Calculated properties

At the PET-MAD corrected by r²SCAN, by thermodynamic integration level, Sc2TiN3 (I4/mmm, No. 139) shows a latent heat of melting from a potential corrected by density functional theory of 326.4 kJ/mol, a volume change on fusion from a machine-learning potential with DFT corrections of 24.7 % and a melting point of 3297 K.